Calculated properties

Mg2Pt2Ga3 (space group C2/m)
functional: PBEsol
volume of the conventional unit cell: 238.4 Å³
number of atoms in the cell: 14
volume per atom: 17.03 Å³

BaSrHf2O6 (space group Imm2)
functional: r2SCAN
unit cell volume (20 atoms): 283.0 Å³